First-principles data

With r2SCAN meta-GGA, we obtain for Ag2FeGeS4 (I-4) (evaluated at temperature T = 300 K) a median mean free path of heat-carrying phonons of 14 nm, a thermal-conductivity-weighted median phonon group velocity of 1.6 km/s and a κ-weighted median phonon relaxation time of 8.8 ps.
With r2SCAN+U, we obtain for manganese(IV) selenite (Mn(SeO3)2) (P21/c) (evaluated at temperature T = 300 K) a median mean free path of heat-carrying phonons of 73 nm, a thermal-conductivity-weighted median phonon group velocity of 2.9 km/s and a κ-weighted median phonon relaxation time of 23 ps.
Calculations on GaGeMoO6 (P42nm) (at 300 K) with r2SCAN+U yield a median mean free path of heat-carrying phonons of 53 nm, a thermal-conductivity-weighted median phonon group velocity of 4.1 km/s and a κ-weighted median phonon relaxation time of 9.9 ps.
Calculations on Zn3In2Te6 (R3) (evaluated at temperature T = 600 K) with r2SCAN+rVV10 yield a median mean free path of heat-carrying phonons of 45 nm, a thermal-conductivity-weighted median phonon group velocity of 1.6 km/s and a κ-weighted median phonon relaxation time of 27 ps.